Calculated properties

With GGA-PBEsol, we obtain for wurtzite MnS (0.5 GPa) (remark: not the ground state) a m$_L$ (most magnetic element) of 0.004 μ_B.